First-principles data

Crystal; Symmetry; Theory; Result
Ir2B3; P63/mmc; PBEsol with spin–orbit coupling; "superconducting gap parameter Δ 0.46 meV; relative width of the superconducting gap distribution 38 %; London magnetic penetration depth 63 nm; SC coherence length (ξ) 150 nm; electronic specific heat coefficient γ including electron-phonon enhancement 4.3 mJ/(K² mol of formula units); N(EF) for both spins 0.22 per eV per atom"
SrPdSn3; I4mm; r2SCAN; "superconducting gap parameter Δ 0.052 meV; London magnetic penetration depth 51 nm; SC coherence length (ξ) 2200 nm; electronic specific heat coefficient γ including electron-phonon enhancement 5.9 mJ/(K² mol of formula units); N(EF) for both spins 0.34 per eV per atom; plasma energy ħω_p 4.6 eV"
ScSi₂; No. 141; r2SCAN; "superconducting gap parameter Δ 0.30 meV; relative width of the superconducting gap distribution 34 %; London magnetic penetration depth 50 nm; SC coherence length (ξ) 280 nm; electronic specific heat coefficient γ including electron-phonon enhancement 4.4 mJ/(K² mol of formula units); N(EF) for both spins 0.42 per eV per atom"
In₂Pd₄La; No. 139; r2SCAN; "superconducting gap parameter Δ 0.020 meV; London magnetic penetration depth 44 nm; SC coherence length (ξ) 5200 nm; electronic specific heat coefficient γ including electron-phonon enhancement 10 mJ/(K² mol of formula units); N(EF) for both spins 0.44 per eV per atom; plasma energy ħω_p 5.2 eV"
Ti₄CN₃; No. 221; r2SCAN; "superconducting gap parameter Δ 0.83 meV; relative width of the superconducting gap distribution 51 %; London magnetic penetration depth 38 nm; SC coherence length (ξ) 110 nm; electronic specific heat coefficient γ including electron-phonon enhancement 11 mJ/(K² mol of formula units); N(EF) for both spins 0.36 per eV per atom"
SnIn₂CuBa; No. 107; r2SCAN; "superconducting gap parameter Δ 0.023 meV; London magnetic penetration depth 52 nm; SC coherence length (ξ) 5000 nm; electronic specific heat coefficient γ including electron-phonon enhancement 5.9 mJ/(K² mol of formula units); N(EF) for both spins 0.36 per eV per atom; plasma energy ħω_p 4.5 eV"
In₈IrLa₂; No. 123; r2SCAN; "superconducting gap parameter Δ 0.021 meV; London magnetic penetration depth 51 nm; SC coherence length (ξ) 5100 nm; electronic specific heat coefficient γ including electron-phonon enhancement 14 mJ/(K² mol of formula units); N(EF) for both spins 0.38 per eV per atom; plasma energy ħω_p 4.5 eV"
CuZr2S4; Fd-3m; r2SCAN; "superconducting gap parameter Δ 0.18 meV; relative width of the superconducting gap distribution 48 %; London magnetic penetration depth 75 nm; SC coherence length (ξ) 360 nm; electronic specific heat coefficient γ including electron-phonon enhancement 9.5 mJ/(K² mol of formula units); N(EF) for both spins 0.39 per eV per atom"